DFT results

Calculations on NaFe2IO6 in R3 with HISS yield a lowest optical phonon frequency at Γ (imaginary shown as negative) of 100.0 cm^-1.
With r2SCAN+U, we obtain for Na2Cr(AsO4)(CO3) in P21/m a separation of the two highest valence bands in the VBM spin channel of 0.00 eV.
With r2SCAN, we obtain for Pd4Au3In in I4/mmm a palladium 4d density of states at the Fermi energy per eV per palladium atom of 0.13, a gold 5d density of states at the Fermi energy per eV per gold atom of 0.064, an indium 5s density of states at the Fermi energy per eV per indium atom of 0.070 and an indium 5p density of states at the Fermi energy per eV per indium atom of 0.21.
Calculations on Mg3GeS4 in I-42m (keeping the Mg3GeSe4 lattice) with PBEsol yield a lowest optical phonon frequency at Γ (imaginary shown as negative) of 107.0 cm^-1, a mean electronic dielectric constant ε∞ of 5.209, a static refractive index n(0) averaged over directions of 2.282 and an optical birefringence (extraordinary minus ordinary) of -0.039.
Calculations on C28H24CoN6O8 in P-1 with r2SCAN+rVV10 yield a density of states effective mass for electrons of 6.6 m_0, a 300 K effective density of conduction-band states NC of 4.2e+20 per cm³, an E(next same-spin CB) − E(lowest CB) of 0.03 eV, an energy separation to the opposite-spin conduction band minimum of 0.09 eV, a hole DOS effective mass of 12 m_0 and an effective DOS Nv (T = 300 K) of 9.9e+20 per cm³.
Calculations on Y6Ge2Te3S (001) in C2/m (Y-terminated, with Te, Y and Ge beneath) with r2SCAN+rVV10 yield an E_vac − EF of 3.3 eV.
Calculations on the SnO2(100)/SrTe(100) heterojunction with r2SCAN+rVV10 with HSE06 band edges yield a valence band offset Ev(film) − Ev(substrate) of -2.71 eV and a conduction band offset Ec(film) − Ec(substrate) of -2.05 eV.
With PET-MAD-S 1.6 (machine-learned potential), we obtain for AlBP2 in P3m1 (uniaxial strain ∥ [11-20]: -1%) an average volume per atom of 16 A^3/atom.
With r2SCAN, we obtain for O_i in GdScO2 in R-3m a relaxation volume Ω_rel of an interstitial oxygen atom of 1.4 Å3 and a difference in total cell magnetic moment (with minus without one interstitial O atom) of 0.56 μ_B.
Calculations on Ti2VFe in P4/mmm with r2SCAN yield a volume-normalized absorption cross section of a small nanosphere in water (400–700 nm) of 10 μm²/μm³ and a volume-normalized absorption cross section of a small nanosphere in water (700–1350 nm) of 2.9 μm²/μm³.
With r2SCAN, we obtain for Cu2HfSe3 in C2/m (temperature: 300) a lattice contribution to the thermal conductivity at 300 K, maximized over direction (Boltzmann equation, r2SCAN functional) of 1.72 W/m·K, an isotopically pure average lattice thermal conductivity at 300 K (r2SCAN, BTE) of 1.34 W/m·K, a relative weight of four-phonon processes in the scattering of heat-conducting phonons at 300 K (r2SCAN Boltzmann transport) of 20.4 %, a phonon MFP at 50% of cumulative κL at 300 K from the Boltzmann transport equation with r2SCAN of 36.7 nm, a phononic thermal conductivity κph parallel to the crystallographic a axis at 300 K from the BTE at the r2SCAN level of 1.34 W/m·K and a lattice contribution to the thermal conductivity along b at 300 K (Boltzmann transport, r2SCAN meta-GGA) of 1.72 W/m·K.
Calculations on In5P3S3 in Pmm2 with HSE06 yield a calculated minimum direct band gap of 1.73 eV and a calculated electronic band gap Eg with SOC included of 1.73 eV.